Calculated properties

SnI4 (P2/c)
functional: r²SCAN+rVV10
net magnetization: 0.00 μB per atom

Cu4BeSe4 (P-42m)
functional: r²SCAN
net magnetization: 0.00 μB per atom

Li2SeCl6 (P312)
functional: r²SCAN+rVV10
net magnetization: 0.00 μB per atom

ZnInPS (R3m)
functional: HSE
net magnetization: 0.00 μB per atom

Co3Ni2Rh (P-62m)
functional: r²SCAN+rVV10
net magnetization: 1.34 μB per atom

CsMgScF6 (Imma)
functional: r²SCAN
net magnetization: 0.00 μB per atom

NbCl5 (I4/m)
functional: r²SCAN+rVV10
net magnetization: 0.00 μB per atom

WOCl2 (C2/m)
functional: r²SCAN+rVV10
net magnetization: 0.00 μB per atom

Th2SnH4 (I4/mcm)
functional: r²SCAN
net magnetization: 0.00 μB per atom

Cs2CrF5 (P4/mmm)
functional: r²SCAN+U
net magnetization: 0.00 μB per atom

EuCdPb (P63mc)
functional: r²SCAN
net magnetization: 2.34 μB per atom

AsIO4 (P4/n)
functional: r²SCAN+D4
net magnetization: 0.00 μB per atom

BaCaF6 (P2/m)
functional: r²SCAN+rVV10
net magnetization: 0.00 μB per atom

LiCaCl3 (C2/c)
functional: r²SCAN
net magnetization: 0.00 μB per atom

K2Cu9S6 (P422)
functional: r²SCAN
net magnetization: 0.00 μB per atom

Rb2KScF6 (P21/c)
functional: r²SCAN
net magnetization: 0.00 μB per atom